Simulation summary

1. La4NiSe3 (space group P2/c): r²SCAN+rVV10 energy above the convex hull 43 meV atom⁻¹, cohesive energy (E_coh) 5.47 eV/atom, N(EF) 0.50 per eV per atom, γ_bare 9.36 mJ/(mol K²), density 6.35 g cm⁻³
2. Mn₃BaAs₃ (space group P6₃/m, No. 176): PBEsol+DMFT γ 55.405 mJ/(mol K²)
3. Ru₆VTi₅ (space group Immm, No. 71): r²SCAN energy above the convex hull 8 meV atom⁻¹, cohesive energy (E_coh) 6.23 eV/atom, N(EF) 0.32 per eV per atom, γ_bare 9.1 mJ/(mol K²), density 8.73 g cm⁻³
4. TaTi₇N₈ (space group Fm3̄m, No. 225): r²SCAN entropy of lattice vibrations at 50 K 8 J/(mol K), entropy of lattice vibrations at 100 K 50 J/(mol K), entropy of lattice vibrations at 200 K 162 J/(mol K), entropy of lattice vibrations at 298 K 267 J/(mol K), entropy of lattice vibrations at 600 K 504 J/(mol K), entropy of lattice vibrations at 1000 K 699 J/(mol K)
5. Ni₂NbZrSi₄ (space group P4mm, No. 99): PBEsol+DMFT γ 18.400 mJ/(mol K²)
6. V5CuFe4 (space group P4/mmm): PBEsol+DMFT γ 50.64 mJ/(mol K²)
7. RhMgSc (space group Pnma, No. 62): r²SCAN energy above the convex hull 94 meV atom⁻¹, cohesive energy (E_coh) 4.35 eV/atom, N(EF) 0.56 per eV per atom, γ_bare 3.99 mJ/(mol K²), density 5.22 g cm⁻³
8. CuCoRuTi (space group Pmmm, No. 47): PBEsol+DMFT γ 24.196 mJ/(mol K²)
9. Al₆Pd₄Sr (space group P6̄m2, No. 187): r²SCAN energy above the convex hull 34 meV atom⁻¹, cohesive energy (E_coh) 4.36 eV/atom, N(EF) 0.29 per eV per atom, γ_bare 7.6 mJ/(mol K²), density 5.93 g cm⁻³
10. Ni₂Co₃Cu (space group Amm2, No. 38): PBEsol+DMFT γ 131.88 mJ/(mol K²)
11. Au₃In alloyed with Ni at 7 of 18 Au positions and Bi at 1 of 6 In positions: r²SCAN (remark: it fails the test of stability) relative formation volume -9.20 %, heat of formation (ΔH_form) -0.0362 eV/atom, signed distance to the convex hull of competing phases (negative if stable) 0.081 eV/atom
12. BaThBr6 (space group Pmma): r²SCAN+rVV10 entropy of lattice vibrations at 50 K 64.0 J/(mol K), entropy of lattice vibrations at 100 K 159.2 J/(mol K), entropy of lattice vibrations at 200 K 283.2 J/(mol K), entropy of lattice vibrations at 298 K 360.0 J/(mol K), entropy of lattice vibrations at 600 K 497.6 J/(mol K), entropy of lattice vibrations at 1000 K 599.2 J/(mol K)
13. Bi₂Pd₉Y (space group P4/mmm, No. 123): r²SCAN energy above the convex hull 11 meV atom⁻¹, cohesive energy (E_coh) 4.24 eV/atom, N(EF) 0.38 per eV per atom, γ_bare 10.7 mJ/(mol K²), density 11.79 g cm⁻³, formation enthalpy with spin-orbit coupling -0.408 eV/atom
14. Ni₆TaHf (space group P6̄m2, No. 187): r²SCAN energy above the convex hull 14 meV atom⁻¹, cohesive energy (E_coh) 5.69 eV/atom, N(EF) 0.40 per eV per atom, γ_bare 7.44 mJ/(mol K²), density 12.05 g cm⁻³, formation enthalpy with spin-orbit coupling -0.412 eV/atom
15. TiSn₂Se₆ (space group P3̄1m, No. 162): PBEsol+DMFT γ 1.917 mJ/(mol K²)
16. Sr2PtCuAl4 (space group Amm2): r²SCAN energy above the convex hull 8 meV atom⁻¹, cohesive energy (E_coh) 4.04 eV/atom, N(EF) 0.46 per eV per atom, γ_bare 8.56 mJ/(mol K²), density 5.12 g cm⁻³, formation enthalpy with spin-orbit coupling -0.596 eV/atom